Within PET-OMat-S+D3(BJ) (machine-learned potential), Sc2CrH6 [Fm-3m] is found to have a volume of the conventional unit cell of 271.3 Å³ and a number of atoms in the cell of 36. zinc-blende ZnS [F-43m] was studied in r2SCAN+D3(BJ), where its unit-cell volume equals 154.2 Å³ and its number of formula units Z equals 4. Within PET-OMat-S (machine-learned potential), CdSSeZn [P3m1] is found to have a cell volume V of 99.42 Å³ and a number of formula units Z of 1. TiCu3Al8 [C222] was studied in PBEsol, where its unit cell volume (24 atoms) equals 372.2 Å³. Sr2MgPb3 intermetallic [Cm] was studied in PBEsol, where its volume of the conventional unit cell (Z = 2) equals 378.4 Å³ and its volume per atom equals 31.53 Å³. Within LDA, Pd2AgZn intermetallic [Fm-3m] is found to have a unit cell volume (16 atoms) of 227.5 Å³. AgIn3Sb2Te2 [P-4m2] was studied in r2SCAN, where its unit cell volume equals 277.5 Å³ and its number of atoms in the cell equals 8. the sodium lithium niobium oxide NaLiNb2O6 [R3] was studied in PW91, where its conventional cell volume (hexagonal axes) equals 370.9 Å³, its number of atoms in the cell equals 30 and its volume per atom equals 12.36 Å³. Mn5PtAs2 [P4mm] was studied in r2SCAN+rVV10, where its cell volume V equals 117.3 Å³ and its number of atoms in the cell equals 8. Within r2SCAN+U+rVV10, the barium nickel oxide BaNi4O8 [R-3m] is found to have a unit-cell volume (hexagonal axes, 39 atoms) of 526.5 Å³. Pb6STe5 [P-3m1] was studied in r2SCAN, where its unit cell volume equals 400.5 Å³ and its number of formula units Z equals 1. Within BLYP, zinc-blende CdS is found to have a cell volume V (8 atoms) of 220.8 Å³ and a volume per atom of 27.60 Å³. Within PET-MAD-S 1.6+D3(BJ) (machine-learned potential), Zr4N4At3I [Fmm2] is found to have a cell volume of 1197 Å³, a number of formula units Z of 4 and a volume per atom of 24.93 Å³. Cu2HN [R3m] was studied in PBE, where its unit cell volume (hexagonal axes) equals 120.4 Å³ and its number of formula units Z equals 3. CsBiF6 [R-3] was studied in r2SCAN, where its unit cell volume (hexagonal axes) equals 450.2 Å³, its number of formula units Z equals 3 and its volume per atom equals 18.76 Å³. Within r2SCAN, the lanthanum titanium oxide La4Ti3O12 [P-3] is found to have a unit cell volume of 479.2 Å³ and a number of formula units Z of 2.